First-principles data

| Crystal | Symmetry | Theory | Linear specific heat coefficient [mJ/(mol K²)] |
|---|---|---|---|
| Sc3TaN4 (scandium tantalum nitride) | Cmmm | PBEsol with the coupling to phonons | 6.15 |
| Tc9Ni | P21/m | PBEsol with the coupling to phonons | 31.07 |